When Sr3B2S6 (No. 15) is calculated with r2SCAN+rVV10, the magnetic moment is 0.00 μB per formula unit. We ran r2SCAN on Ba2CaNb3O9 (No. 164) and found that its total magnetic moment is 0.00 μB per formula unit.